First-principles data

[DFT-HSE06] orthorhombic AgYSrTeSe2 (space group Cmcm): calculated direct band gap = 1.80 eV, calculated band gap with SOC = 1.60 eV, calculated minimum vertical band gap in the presence of SOC = 1.67 eV
[r2SCAN + SOC] tetragonal Cr-Rh-Ga compound Cr3Rh4Ga (space group I4/mmm): magnetocrystalline anisotropy constant = -2.18 MJ/m³, E_MCA = -0.49 meV per magnetic atom
[r2SCAN with HSE06 band edges] rhombohedral scandium indium oxide (ScInO3) (space group R-3), vacant O site (remark: further charges may be stable): (2+/1+) thermodynamic transition level above the valence band edge = 2.72 eV, (2+/1+) thermodynamic transition level below the conduction band edge = 2.15 eV, (1+/0) thermodynamic transition level above the valence band edge = 2.82 eV, (1+/0) thermodynamic transition level below the conduction band edge = 2.06 eV
[r2SCAN+rVV10] C26H36CoN2O14 (space group P-1): hull distance = 146 meV per atom, cohesive energy = 4.76 eV per atom, mass density = 1.62 g/cc
[r2SCAN+U] triclinic zinc platinum tungsten oxide (Zn3PtW4O16) (space group P-1): mass density = 8.20 g/cc, ΔE vs. competing phases = 68 meV per atom
[r2SCAN + SOC] orthorhombic lithium aluminum hydride (Li2AlH5) (space group Cmcm): valence-band spin-splitting energy = 0.00 meV, valence-band linear Rashba/Dresselhaus spin-splitting coefficient = 0.00 eV Å, conduction band spin-splitting energy = 0.00 meV, conduction-band spin-splitting coefficient α = 0.00 eV Å
[r2SCAN+rVV10] cubic AcH2(110) on a tetragonal CuAlSe2(101) substrate (remark: this method failed a lab check: work of separation): separation work = 1.51 J/m2
[DFT-r2SCAN] orthorhombic Ru-Zn compound RuZn5 (space group Immm): ruthenium electric field gradient (Vzz) = -2.47 ×10²¹ V/m², Ru-site field-gradient asymmetry parameter = 0.55, magnitude of CQ(Ru) = 27.5 MHz, position of the highest-frequency peak in the ruthenium NQR spectrum = 7.83 MHz
[DFT-r2SCAN] rhombohedral scandium titanium oxide (Sc3TiO6) (space group R-3): mean Li half-cell voltage on discharge to 0.05 V = 0.71 V, specific capacity Q for Li at potentials ≥ 0.05 V = 288 mAh/g, ΔV/V0 after Li uptake to a lower cutoff of 0.05 V = 19 %
[r2SCAN+U+rVV10] monoclinic VFrOCl4 (space group C2): hull distance = 3 meV per atom, mass density = 3.76 g/cc, DFT+SOC formation energy = -1.709 eV per atom
[DFT-r2SCAN] monoclinic yttrium zirconium nitride (YZr5N6) (space group C2/m): L* = 96, a* = -8, b* value = 22, CIELAB chroma = 24
[PBEsol+DMFT] cubic Mo-Zn compound MoZn6 (space group Fm-3m): maximum long-time d-shell magnetic moment in the paramagnetic phase = 0.379 μ_B, instantaneous d-shell moment (maximum over sites) = 1.714 μ_B, m*/m_band = 1.241
[DFT-r2SCAN] Au2InSn (space group Pmmn), (001) surface, ending in Sn over 2 Au: electron work function = 4.42 eV
[DFT-PBEsol] rhombohedral magnesium cobalt bismuth oxide (MgCo2BiO6) (space group R3), neutral vacant Co site (site 1 of 2), 40-atom host supercell: average DOS within approximately ±0.4 eV of the Fermi level = 0.472 states/eV per atom
[v2-sregTM] orthorhombic Nb-Cr compound Nb5Cr (space group Cmmm), neutral H interstitial, 24-atom host supercell: average DOS within approximately ±0.4 eV of the Fermi level = 1.147 states/eV per atom
[PET-OMAD-S (machine-learned potential)] InAl3P2As2 (space group Cm): lowest zone-center optical phonon frequency (negative if imaginary) = 57.61 1/cm